We ran r2SCAN meta-GGA on tetragonal Al16Ni3Y4 (space group P4/mmm) and found that its resistivity times mean free path along worst axis is 58.8 ×10⁻¹⁶ Ω m².

When tetragonal Al2Pt2NiMnTi2 (space group P-4m2) is calculated with r2SCAN meta-GGA, the resistivity times mean free path along worst axis is 19.6 ×10⁻¹⁶ Ω m².